First-principles data

At the HSEsol level, the (001) surface of Na4TlI5 in Immm (11.5 Å film) shows a surface EA of 1.99 eV.
According to r2SCAN with HSE06 band edges, a nitrogen-on-selenium substitution in Cu3NbSe2S2 in Cmm2 (at the allowed chemical potentials that minimize its formation energy) (remark: further charges may be stable) has a ΔH_f (E_F = E_VBM + E_g/2) of 2.58 eV.
At the DFT-r2SCAN level, Ge–Te–S glass (34 at.% Ge, 29 at.% Te and 37 at.% S) (remark: a learned potential made the glass) shows a static dielectric constant of 12.069.
According to DFT-r2SCAN, ZrTa2O7 in C2 has a shear modulus of 57 GPa and a Young's modulus of 157 GPa.
According to rev-vdW-DF2, AuCl3 in P21/c has a threshold energy for strong absorption (10 per micrometer) of 1.537 eV, a R(589 nm) of 28.36 %, a refractive index at 589 nm of 2.244, a k (589 nm) of 1.416, a refractive index at 193 nm of 2.005 and a k (193 nm) of 0.271.
At the DFT-r2SCAN level, the 193Ir Mössbauer spectrum of Ti6IrGa in Pm-3 shows a δ(Ir) relative to metallic Ir of 1.82 mm/s and a quadrupole splitting ΔE_Q of Ir of 0.00 mm/s.
At the DFT-r2SCAN level, Pd2Pt6Ga in P42/mnm shows a closest Pd–Ga contact distance of 2.72 Å, a closest Pd–Pt contact distance of 2.72 Å and a nearest-neighbour Pt–Pt distance of 2.74 Å.
At the DFT-r2SCAN level, Ti3Co2Ni in P-3m1 shows a 3d orbital population per Ti atom (occupied states) of 3.0, a centroid of the occupied Ti 3d PDOS (E_F = 0) of -2.23 eV, a 3d orbital population per Co atom (occupied states) of 7.8, a centroid of the occupied Co 3d PDOS (E_F = 0) of -2.64 eV, a 3d orbital population per Ni atom (occupied states) of 8.8 and a centroid of the occupied Ni 3d PDOS (E_F = 0) of -2.58 eV.